iron cobalt germanide (Fe2CoGe) (No. 216) was studied in DFT-PBEsol, where its magnetic moment equals 5.00 μB/formula unit.

Within r2SCAN+rVV10, NdAlBi2 intermetallic (No. 11) (remark: 4f moments left out) is found to have a magnetic moment of 0.00 μB/formula unit.